{"compound": "TiTaSTe3", "space_group": "P3m1", "method": "MS-PBEl", "remark": "doubtful: it includes the strain energy of another functional's geometry", "ΔHf [eV per atom]": -0.6}